compound & functional & separation between the self-trapped electron level and the bottom of the conduction band [eV] & electron self-trapping energy [eV] \\
\hline
cation-ordered rock salt lithium orthoniobate & r2SCAN meta-GGA & 1.82 & 0.64 \\